Computed values

Formula, Space group, Case, experiment, Theory, Remark, Result
HfZr3N2, P-3m1, -, -, DFT (r2SCAN), -, total spin magnetization with SOC 0.71 μB per formula unit
Ba3Y4O9, R32, XPS Ba 3d5/2 signal, -, hybrid DFT (HSE06), -, binding energy below the valence band edge 773.61 eV
FrSbBrF3, P-1, -, -, DFT (r2SCAN), -, electric field gradient (EFG) Vzz at francium nuclei -2.62 ×10²¹ V/m²; EFG asymmetry parameter η at the Fr site 0.36; electric field gradient (EFG) Vzz at antimony nuclei -31.8 ×10²¹ V/m²; EFG asymmetry parameter η at the Sb site 0.17; size of the Sb NMR quadrupolar coupling CQ 417 MHz; highest zero-field quadrupole resonance frequency of the Sb nuclei 124 MHz
Hf2CoRu5B2, P4/mbm, -, -, DFT (r2SCAN), -, magnetic moment at the Hf site -0.04 Bohr magnetons; magnetic moment at the Co site 2.24 Bohr magnetons
Y3BS2, Fddd, -, -, DFT (r2SCAN), -, Y–B nearest-neighbor distance 2.62 Å; Y–S nearest-neighbor distance 2.76 Å
"substitutional Sb at the SiO2/Si(001) interface, Si site, rough interface model", -, 1.69×10¹⁴ cm⁻², -, hybrid DFT (HSE06), energies inside the oxide are probably several eV too high; an idealized interface; this method failed its lab check, "relative energy E_rel on an interior Si lattice site (main interface site taken as zero) 0.05 eV; ΔE (substituting for Si in Si atomic layer 3, relative to the main interface site) 0.00 eV; energy change on moving the impurity from the main interface site to the Si site in the bulk of SiO2 5.55 eV"
CaInVF6, P312, -, -, r²SCAN+U, -, E_hull 83 meV atom⁻¹; theoretical density 3.33 g/cc
LaCuRhGe2, I-4m2, "(100) facet, t_film = 4.2 Å", -, hybrid DFT (HSE06), -, "near-Fermi-level density of states (DOS, window half-width ≈ 0.2 eV) 0.276 states/eV per atom"
RhPdSn4, P4/mmm, -, -, DFT (r2SCAN), -, V/N 22 Å³/atom
GeBi2Te4, R-3m, -1% equibiaxial strain in (10-10), unstrained GeBi2Te4 (R-3m): band gap 0.2 eV (0 K), DSH, -, theoretical Eg 0.8 eV
InCrWO6, P-31c, -, -, r²SCAN+U, -, W 5d PDOS per atom integrated over occupied states 2.9; occupied W 5d band center relative to the valence band maximum -5.19 eV; O 2p PDOS per atom integrated over occupied states 4.9; occupied O 2p band center relative to the valence band maximum -3.39 eV
Ti4CdAu, Pmmn, 2 + 2 superlattice, -, DFT (r2SCAN), -, "near-Fermi-level density of states (DOS, window half-width ≈ 0.4 eV) 0.888 states/eV per atom"
Ba2CuAu6Si, R-3m, -, -, DFT (r2SCAN), -, "resistivity × MFP, worst axis 30.7 ×10⁻¹⁶ Ω m²"
HfNF, R-3m, -, -, DFT-PBEsol, -, E_form -2.6 eV per atom
Ba2MgAsP, Cmc21, -, -, DFT (r2SCAN), -, powder SHG coefficient 13.2 pm/V; largest nonlinear optical coefficient d with fundamental and second harmonic polarised in the same direction 28.3 pm/V; Miller coefficient 0.042 pm/V
AlGa, R-3m, "neutral H interstitial, under -1.5% of biaxial strain in the (0001) plane ({111} on the underlying cubic axes), 32-atom cell", -, hybrid DFT (HSE06), -, "near-Fermi-level density of states (DOS, window half-width ≈ 0.4 eV) 0.341 states/eV per atom"